First-principles data

Calculations on WCoB (space group P21/m) with r2SCAN meta-GGA yield a bare Drude plasma energy of 2.31 eV, a minimum unscreened plasma energy over polarizations of 1.66 eV, a percentage of solar radiation absorbed by an opaque slab of 41 %, a T_lum (film thickness 10 nm) of 14 %, a spectral extent of optical hyperbolicity of 0.00 eV and a mean imaginary dielectric constant ε₂ due to interband transitions at wavelengths of 800 to 2500 nm of 40.
Calculations on MgLa2 (space group #63) ((001)-plane biaxial strain: +1%) with N12-SX yield an electronic density of states near the Fermi level (within about 0.2 eV) of 0.915 states/eV per atom.